{"compound": "Sr2NpPuO6", "space_group": "P21/c", "method": "r2SCAN", "electron effective mass [m0]": 8.60}
{"compound": "NiInCr4S8", "space_group": "F-43m", "system": "at 300 K", "method": "r2SCAN", "frequency at 50% cumulative lattice thermal conductivity [1/cm]": 53, "frequency at 90% cumulative lattice thermal conductivity [1/cm]": 155}
{"compound": "HfAg5", "space_group": "No. 12", "method": "r2SCAN", "bulk elastic modulus [GPa]": 112}
{"compound": "Sr2TaN3", "space_group": "No. 36", "system": "interstitial Sr (Sr(i)), under the most favorable growth conditions for the defect", "method": "r2SCAN with HSE06 band edges", "remark": "further charges may be stable", "formation energy with the Fermi level at midgap [eV]": 2.46}
{"compound": "Ce4U2O11", "space_group": "No. 5", "method": "r2SCAN+U", "formation energy from the elements [eV per atom]": -3.75}
{"compound": "PdP2(110)", "space_group": "No. 15", "system": "outermost layer P, subsurface P and Pd, from the bulk band edges", "method": "r2SCAN", "surface electron affinity χ [eV]": 4.78}
{"compound": "Pt3CuZn2", "space_group": "No. 123", "method": "r2SCAN", "free-carrier plasma energy without interband screening [eV]": 7.19, "smallest principal Drude plasma energy ħω_p [eV]": 7.03, "LSPR quality factor −ε′/ε″ (λ = 633 nm)": 0.26, "solar energy absorption of an opaque layer [%]": 34, "luminous transmittance T_lum for a 10 nm thin film [%]": 26, "width of the energy range where the principal components of Re ε differ in sign [eV]": 0.00}
{"compound": "CaAu2F8", "space_group": "No. 97", "method": "r2SCAN", "remark": "signs depend on the cell's orientation", "electro-optic tensor element r41 [pm/V]": -0.73}
{"compound": "L12 Pt3Ag", "space_group": "Pm-3m", "method": "HSE06", "remark": "doubtful", "avg. Fermi velocity v_F [10⁵ m/s]": 4.971}
{"compound": "AgBC4N4", "space_group": "No. 215", "method": "rMGGAC", "computed E_g [eV]": 4.46}
{"compound": "Ba6Au2AsI3", "space_group": "No. 12", "method": "r2SCAN+rVV10", "η of the EFG at As": 0.73}
{"compound": "Heusler ScPd2Al", "space_group": "No. 225", "method": "r2SCAN", "intrinsic resistivity at 300 K [μΩ·cm]": 20.0}
{"compound": "Bi2S3", "space_group": "R-3c", "method": "HSE06 + SOC", "S_a (undoped, 600 K) [uV/K]": 479, "S_a (undoped, 900 K) [uV/K]": 318, "Seebeck coefficient along c at zero doping and T = 600 K [uV/K]": -28, "Seebeck coefficient along c at zero doping and T = 900 K [uV/K]": -24}
{"compound": "LiEuAs", "space_group": "Pnma", "method": "r2SCAN", "second-order elastic constant C11 [GPa]": 83.8, "second-order elastic constant C12 [GPa]": 22.7, "second-order elastic constant C13 [GPa]": 25.0, "second-order elastic constant C22 [GPa]": 100, "second-order elastic constant C23 [GPa]": 35.7, "second-order elastic constant C33 [GPa]": 52.3}
{"compound": "monoclinic HfO2", "space_group": "P21/c", "system": "C on O's site next to Nb on Hf's site", "method": "HSE06", "remark": "C_O–Nb_Hf(+5) may not be converged", "(4+/5+) transition level above the valence band [eV]": 2.16, "(4+/5+) transition level below the conduction band [eV]": 3.53}
{"compound": "CdFe2Br8", "space_group": "No. 12", "method": "r2SCAN+U+rVV10", "shear elastic modulus [GPa]": 5.8, "modulus of elasticity in tension [GPa]": 14.9, "Poisson ratio (ν)": 0.29, "calculated density [g/cm3]": 4.20, "K [GPa]": 11.2, "universal anisotropic index": 1.2}